DFT results

r2SCAN run on Li2Ni12P7 (P-6) finished: C11 = 272 GPa, C12 = 141 GPa, C13 = 123 GPa, C33 = 216 GPa, C44 = 37.9 GPa
r2SCAN+U run on MoFeMg2O6 (P1) finished: C24 = -9.6 GPa, C25 = 2.1 GPa, C26 = -5.5 GPa, C34 = -2.9 GPa, C35 = 10.1 GPa, C36 = -2.7 GPa
r2SCAN run on V5GeSi2 (I4/mcm) finished: C11 = 403 GPa, C12 = 91.4 GPa, C13 = 113 GPa, C33 = 335 GPa, C44 = 125 GPa, C66 = 114 GPa
r2SCAN run on MoNbSi4 (P2) finished: C44 = 156 GPa, C55 = 165 GPa, C66 = 153 GPa, C15 = -3.0 GPa, C25 = 2.7 GPa, C35 = -1.9 GPa
r2SCAN run on FeLaAs2 (Pmma) finished: C44 = 39.1 GPa, C55 = 52.7 GPa, C66 = 43.6 GPa
r2SCAN run on Zr3NiPt2Al3 (P-62m) finished: C11 = 261 GPa, C12 = 93.5 GPa, C13 = 130 GPa, C33 = 219 GPa, C44 = 100 GPa
r2SCAN+rVV10 run on O2PdF5 (P1) finished: C45 = 0.5 GPa, C46 = -0.6 GPa, C56 = -1.1 GPa
r2SCAN run on Li3VO4·6H2O (R3) finished: C11 = 66.7 GPa, C12 = 37.1 GPa, C13 = 29.4 GPa, C33 = 65.8 GPa, C44 = 12.8 GPa, C14 = 2.1 GPa